[r2SCAN+rVV10] InSbTe3 (space group P2_1/m, no. 11): solar absorptance at zero transmittance = 49 %, T_vis of a 10 nm film = 18 %, energy width ΔE of the hyperbolic window = 0.00 eV, average interband ε₂ between 800 and 2500 nm = 12
[r2SCAN+rVV10] lanthanum bismuth antimonide (La5BiSb4) (space group R-3m, no. 166): solar absorptance at zero transmittance = 61 %, T_vis of a 10 nm film = 38 %, energy width ΔE of the hyperbolic window = 0.00 eV, average interband ε₂ between 800 and 2500 nm = 11